Simulation summary

Compound  Space group  Case  Theory  ΔV/V [%]
PbGeAs2  #122  at 2 GPa  r²SCAN  -5.029